Computed values

HfTi$_{3}$Al$_{3}$ (P6$_{3}$/m)
functional: DFT-r2SCAN
Hf 5d electron count per atom (filled states): 3.4
hafnium 5d band centre (filled states only, Fermi level at zero): -2.14 eV
Ti 3d electron count per atom (filled states): 2.9
titanium 3d band centre (filled states only, Fermi level at zero): -1.38 eV
Al 3p electron count per atom (filled states): 2.3
aluminum 3p band centre (filled states only, Fermi level at zero): -3.00 eV

Cs$_{2}$Ba(SeO$_{3}$)$_{2}$ (R-3m)
functional: r2SCAN + spin-orbit coupling
spin-splitting energy ΔE (VB): 0.00 meV
linear-in-k valence-band spin-splitting parameter: 0.00 eV Å
spin-splitting energy ΔE (CB): 0.00 meV
conduction-band spin-splitting coefficient α: 0.00 eV Å

W$_{4}$MoO$_{12}$ (I4/mmm), O$_\text{i}$ (q = 0) center, 34-atom simulation cell
functional: DFT-HSE06
remark: doubtful
total spin moment per cell: 2.747 μB

titanium monofluoride (R-3m)
functional: r2SCAN+U+rVV10
ħω_p: 0.44 eV
√⟨v_F²⟩: 0.86 ×10⁵ m/s
bulk resistivity × electron mean free path: 236 ×10⁻¹⁶ Ω m²
lowest plasma frequency ω$_{p}$: 0.02 eV
maximum plasma frequency: 0.54 eV
ρ × λ (best axis): 157 ×10⁻¹⁶ Ω m²

ZnCoGe$_{2}$O$_{6}$ (P-1)
functional: r2SCAN+U shifted to the HSE06 gap
static refractive index n(0): 1.90
electronic part of the relative permittivity (ε$_{el}$): 3.60
n at 589 nm: 1.93
Δn (long-wavelength limit): 0.035
Δn(589 nm): 0.035
constringence: 32

Nb$_{5}$S$_{2}$ (C2/c)
functional: DFT-r2SCAN
avg. Im ε$_{inter}$ for λ from 800 to 2500 nm: 50

cadmium uranate (Cmmm), electron carriers
functional: r2SCAN + spin-orbit coupling
remark: The electrons are so heavy that they may hop rather than move in bands, which the calculation assumes
(S²σ/τ)_max at T = 300 K: 11 ×10¹⁰ W/(m K² s)
(S²σ/τ)_max at T = 600 K: 10 ×10¹⁰ W/(m K² s)
(S²σ/τ)_max at T = 900 K: 8.5 ×10¹⁰ W/(m K² s)

Rb$_{2}$PbCr$_{2}$O$_{8}$ (R-3m)
functional: DFT-r2SCAN
m$_{e}$*: 2.00 mₑ

Rb$_{2}$BiHBr$_{6}$ (Cm)
functional: r2SCAN+rVV10 shifted to the HSE06 gap
refractive index at 589 nm for light polarized at 62° to a: 1.97
b-axis refractive index at 589 nm: 2.01
principal index of refraction at λ = 589 nm with vibration direction 19° from c: 2.16

InAlBP3 (Pmn21), (100) surface, 11.1 Å film
functional: DFT (LDA)
surface IP: 5.35 eV

tetragonal AlGaAs$_{2}$(100) [zincblende (110)]/tetragonal InGaAs$_{2}$(112) [zincblende (110)] heterostructure, coincidence cell 3
functional: DFT-HSE06
remark: not checked against measurements
VBM of AlGaAs$_{2}$ relative to InGaAs$_{2}$: -0.40 eV
CBM of AlGaAs$_{2}$ relative to InGaAs$_{2}$: 0.77 eV

Pt$_{2}$AgB (R-3m)
functional: DFT-r2SCAN
ħω_p: 4.95 eV
√⟨v_F²⟩: 7.16 ×10⁵ m/s
bulk resistivity × electron mean free path: 16.2 ×10⁻¹⁶ Ω m²
lowest plasma frequency ω$_{p}$: 4.90 eV
maximum plasma frequency: 5.05 eV
ρ × λ (best axis): 15.0 ×10⁻¹⁶ Ω m²